Computed values

| Crystal | Space group | Functional | Result | experiment |
|---|---|---|---|---|
| BiAgF₄ | #123 | r²SCAN | strongest IR peak position 98 cm-1; integrated intensity of the strongest infrared absorption band 978 km/mol; total infrared absorption intensity 1921 km/mol; highest infrared-active longitudinal optical mode frequency 369 cm-1 | - |
| Sc₂SrTe₄ | #62 | r²SCAN+rVV10 and r²SCAN | strongest IR peak position 199 cm-1; integrated intensity of the strongest infrared absorption band 730 km/mol; total infrared absorption intensity 3069 km/mol; highest infrared-active longitudinal optical mode frequency 258 cm-1 | - |
| titanium dibromide | #164 | r²SCAN+U+rVV10 and HSE06 | strongest IR peak position 221 cm-1; integrated intensity of the strongest infrared absorption band 226 km/mol; total infrared absorption intensity 269 km/mol; highest infrared-active longitudinal optical mode frequency 257 cm-1 | - |
| lutetium niobate | #12 | r²SCAN | strongest IR peak position 421 cm-1; integrated intensity of the strongest infrared absorption band 1848 km/mol; total infrared absorption intensity 8044 km/mol; highest infrared-active longitudinal optical mode frequency 970 cm-1 | - |
| Cd₃HgS₄ | #31 | r²SCAN+rVV10 and r²SCAN | strongest IR peak position 217 cm-1; integrated intensity of the strongest infrared absorption band 804 km/mol; total infrared absorption intensity 2372 km/mol; highest infrared-active longitudinal optical mode frequency 300 cm-1 | - |
| YCd4O(BO3)3 | Cm | r²SCAN | strongest IR peak position 1232 cm-1; integrated intensity of the strongest infrared absorption band 3248 km/mol; total infrared absorption intensity 13350 km/mol; highest infrared-active longitudinal optical mode frequency 1351 cm-1 | - |
| BaCoTeO5 | C2/c | r²SCAN+U and HSE06 | strongest IR peak position 430 cm-1; integrated intensity of the strongest infrared absorption band 896 km/mol; total infrared absorption intensity 5604 km/mol; highest infrared-active longitudinal optical mode frequency 772 cm-1 | - |
| RhCr₃S₆ | #148 | r²SCAN and HSE06 | strongest IR peak position 366 cm-1; integrated intensity of the strongest infrared absorption band 831 km/mol; total infrared absorption intensity 2769 km/mol; highest infrared-active longitudinal optical mode frequency 385 cm-1 | - |
| La₂GeWO₈ | #82 | r²SCAN | strongest IR peak position 782 cm-1; integrated intensity of the strongest infrared absorption band 2909 km/mol; total infrared absorption intensity 10343 km/mol; highest infrared-active longitudinal optical mode frequency 876 cm-1 | - |
| NaCl-type terbium nitride | - | r²SCAN | strongest IR peak position 130 cm-1; integrated intensity of the strongest infrared absorption band 5040 km/mol; total infrared absorption intensity 5040 km/mol; highest infrared-active longitudinal optical mode frequency 505 cm-1 | - |
| V₂LuO₆ | #2 | r²SCAN+U and HSE06 | strongest IR peak position 782 cm-1; integrated intensity of the strongest infrared absorption band 1588 km/mol; total infrared absorption intensity 11609 km/mol; highest infrared-active longitudinal optical mode frequency 947 cm-1 | - |
| CrNiBiO₅ | #2 | r²SCAN+U and HSE06 | strongest IR peak position 750 cm-1; integrated intensity of the strongest infrared absorption band 1136 km/mol; total infrared absorption intensity 7743 km/mol; highest infrared-active longitudinal optical mode frequency 906 cm-1 | - |
| RhLiF₆ | #148 | r²SCAN and HSE06 | strongest IR peak position 632 cm-1; integrated intensity of the strongest infrared absorption band 867 km/mol; total infrared absorption intensity 2569 km/mol; highest infrared-active longitudinal optical mode frequency 714 cm-1 | - |
| TiMnCoSi | F-43m | r²SCAN | strongest IR peak position 296 cm-1; integrated intensity of the strongest infrared absorption band 3395 km/mol; total infrared absorption intensity 6512 km/mol; highest infrared-active longitudinal optical mode frequency 431 cm-1 | - |
| Fe₂SrBa₂O₆ | #139 | r²SCAN+U and HSE06 | strongest IR peak position 277 cm-1; integrated intensity of the strongest infrared absorption band 4383 km/mol; total infrared absorption intensity 8906 km/mol; highest infrared-active longitudinal optical mode frequency 622 cm-1 | - |
| GaZn₃B₆PO₁₂ | #160 | r²SCAN | strongest IR peak position 920 cm-1; integrated intensity of the strongest infrared absorption band 4328 km/mol; total infrared absorption intensity 21325 km/mol; highest infrared-active longitudinal optical mode frequency 1171 cm-1 | - |
| ReSr₂LiN₄ | #11 | r²SCAN | strongest IR peak position 758 cm-1; integrated intensity of the strongest infrared absorption band 1435 km/mol; total infrared absorption intensity 6404 km/mol; highest infrared-active longitudinal optical mode frequency 980 cm-1 | - |
| V₅CdK₄O₁₅Cl | #75 | r²SCAN | strongest IR peak position 699 cm-1; integrated intensity of the strongest infrared absorption band 8523 km/mol; total infrared absorption intensity 23280 km/mol; highest infrared-active longitudinal optical mode frequency 1050 cm-1 | - |
| FeRb₃S₃ | #14 | r²SCAN+rVV10 and HSE06 | strongest IR peak position 342 cm-1; integrated intensity of the strongest infrared absorption band 336 km/mol; total infrared absorption intensity 1328 km/mol; highest infrared-active longitudinal optical mode frequency 377 cm-1 | - |
| saltonseaite (MnNaK₃Cl₆) | - | r²SCAN+U+rVV10 and HSE06 | strongest IR peak position 184 cm-1; integrated intensity of the strongest infrared absorption band 358 km/mol; total infrared absorption intensity 1376 km/mol; highest infrared-active longitudinal optical mode frequency 260 cm-1 | - |
| Fe₂BaSe₃ | #6 | r²SCAN+rVV10 and PBEsol+U | strongest IR peak position 202 cm-1; integrated intensity of the strongest infrared absorption band 198 km/mol; total infrared absorption intensity 807 km/mol | - |
| potassium silver carbonate | #54 | r²SCAN | strongest IR peak position 1474 cm-1; integrated intensity of the strongest infrared absorption band 1383 km/mol; total infrared absorption intensity 3235 km/mol; highest infrared-active longitudinal optical mode frequency 1559 cm-1 | - |
| 27R-silicon carbide | - | r²SCAN | strongest IR peak position 800 cm-1; integrated intensity of the strongest infrared absorption band 1677 km/mol; total infrared absorption intensity 2591 km/mol; highest infrared-active longitudinal optical mode frequency 978 cm-1 | SiC (3C, F-43m): zone-centre LO phonon 971 cm⁻¹ (single crystal, 298 K, Raman) |
| Cd2SiO4 | Fddd | r²SCAN | strongest IR peak position 871 cm-1; integrated intensity of the strongest infrared absorption band 869 km/mol; total infrared absorption intensity 4256 km/mol; highest infrared-active longitudinal optical mode frequency 971 cm-1 | - |
| Cu₃YS₃ | #162 | r²SCAN | strongest IR peak position 224 cm-1; integrated intensity of the strongest infrared absorption band 828 km/mol; total infrared absorption intensity 2151 km/mol; highest infrared-active longitudinal optical mode frequency 315 cm-1 | - |
| BaAu2P4 | Fddd | r²SCAN | strongest IR peak position 305 cm-1; integrated intensity of the strongest infrared absorption band 151 km/mol; total infrared absorption intensity 562 km/mol; highest infrared-active longitudinal optical mode frequency 430 cm-1 | - |
| InLaF₆ | #225 | r²SCAN | strongest IR peak position 459 cm-1; integrated intensity of the strongest infrared absorption band 1882 km/mol; total infrared absorption intensity 2498 km/mol; highest infrared-active longitudinal optical mode frequency 563 cm-1 | - |
| Li2O2 | Pnma | r²SCAN | strongest IR peak position 273 cm-1; integrated intensity of the strongest infrared absorption band 368 km/mol; total infrared absorption intensity 1306 km/mol; highest infrared-active longitudinal optical mode frequency 873 cm-1 | - |
| Mg2FeSbO6 | R3 | r²SCAN+U and HSE06 | strongest IR peak position 435 cm-1; integrated intensity of the strongest infrared absorption band 1679 km/mol; total infrared absorption intensity 7966 km/mol; highest infrared-active longitudinal optical mode frequency 752 cm-1 | - |
| CuC₃N₃H₄Br | #2 | r²SCAN+rVV10 and r²SCAN | strongest IR peak position 3216 cm-1; integrated intensity of the strongest infrared absorption band 146 km/mol; total infrared absorption intensity 1006 km/mol; highest infrared-active longitudinal optical mode frequency 3260 cm-1 | - |
| langasite-type HfGa₅La₃O₁₄ | - | r²SCAN | strongest IR peak position 500 cm-1; integrated intensity of the strongest infrared absorption band 2293 km/mol; total infrared absorption intensity 16960 km/mol; highest infrared-active longitudinal optical mode frequency 747 cm-1 | - |
| ZnHgS₂ | #33 | r²SCAN | strongest IR peak position 217 cm-1; integrated intensity of the strongest infrared absorption band 317 km/mol; total infrared absorption intensity 1264 km/mol; highest infrared-active longitudinal optical mode frequency 329 cm-1 | - |